{"compound": "Ir-Co compound IrCo8", "space_group": "I4/mmm, No. 139", "method": "vdW-DF-cx", "magnetization M [μB per atom]": 1.41}
{"compound": "P6_3/mmc WS2(0001)/P2_1/c La2Si2O7(011) interface", "method": "r²SCAN+rVV10", "work of separation W_sep [J m-2]": 0.34, "shortest interatomic distance across the interface [Å]": 3.15, "interface dipole potential step ΔV [eV]": 0.55}
{"compound": "yttrium aluminum nitride YAl3N4", "space_group": "Cm, No. 8", "method": "r²SCAN, on the structure from HSE06, of the electrons alone, at long wavelengths", "n (r²SCAN)": 2.237, "optical birefringence from the r2SCAN functional": 0.073}
{"compound": "Na5AuO4", "space_group": "C2/m", "system": "at 300 K", "method": "r2SCAN meta-GGA", "lattice heat conductivity [W m⁻¹ K⁻¹]": 7.1, "κL (isotopically pure) [W m⁻¹ K⁻¹]": 7.1, "κ_lat (grain size 100 nm) [W m⁻¹ K⁻¹]": 5.0, "lattice thermal diffusivity [mm²/s]": 2.9, "ρc_v [MJ/(m³ K)]": 2.41, "heat-capacity-weighted anharmonic linewidth-to-frequency ratio in percent": 2.0}
{"compound": "Cd3PCl3", "space_group": "Pnma", "method": "r²SCAN+rVV10", "electron density-of-states effective mass [m0]": 0.26, "effective density of states in the conduction band at 300 K [cm⁻³]": 3.3e+18, "ΔE to next CB [eV]": 1.31, "mh [m0]": 2.8, "m*_DOS,h [m0]": 3.6, "VB effective density of states at 300 K [cm⁻³]": 1.7e+20}
{"compound": "Sc-Ti compound ScTi5", "space_group": "P-62m, No. 189", "method": "r2SCAN meta-GGA", "K0 [GPa]": 87}
{"compound": "gadolinium zinc aluminum sulfide Gd3ZnAlS7", "space_group": "P6_3, No. 173", "method": "r²SCAN and HSE06", "remark": "signs depend on the cell's orientation", "piezoelectric matrix element e14 (stress-charge form) [C/m²]": 0.05, "piezoelectric matrix element e15 (stress-charge form) [C/m²]": 0.10, "piezoelectric matrix element e31 (stress-charge form) [C/m²]": -0.16, "piezoelectric matrix element e33 (stress-charge form) [C/m²]": -1.02}
{"compound": "cesium plutonium chloride Cs2PuCl6", "space_group": "P-3m1, No. 164", "system": "under biaxial strain of +0.8% in the (11-20) plane", "method": "PET-OMat-S (machine-learned potential)", "softest optical mode frequency at q = 0 (negative if unstable) [cm^-1]": 27.52}